Simulation summary

HfTi2Mo (Immm), constrained to the HfTi2Cr lattice by MACE-MPA-0 (machine-learned potential) => lowest optical phonon at the zone centre (negative if imaginary) 111.1 cm⁻¹
FeRu2Rh (I-4m2) by SevenNet-l3i5 (machine-learned potential) (remark: not the ground state) => lowest optical phonon at the zone centre (negative if imaginary) -76.59 cm⁻¹
AlZn2SbSO5 (P1) by r2SCAN => lowest optical phonon at the zone centre (negative if imaginary) 74.90 cm⁻¹, mean electronic relative permittivity 4.709, long-wavelength refractive index (mean over directions) 2.170
ordered ZnS0.5Te0.5 (R3m), +1.8% [0001]/[1-100] shear strain by Stillinger-Weber (force field) => lowest optical phonon at the zone centre (negative if imaginary) 48.17 cm⁻¹